Q: What does r2SCAN+U+rVV10 give for Ta2VF12 (P-1)?
A: The electron effective mass parallel to the layers is 26 mₑ, the electron DOS effective mass is 14 mₑ, the effective DOS N_c (T = 300 K) is 1.3e+21 per cm³, the energy offset of the next same-spin conduction band is 0.03 eV, the energy of the opposite-spin conduction band minimum above the CBM is 0.02 eV and the hole effective mass m_p* is 34 mₑ.

Task: estimate the r2SCAN+U result for Na2TlCrF8 (Cmmm).
Answer: VB1–VB2 splitting in the spin channel of the VBM 0.00 eV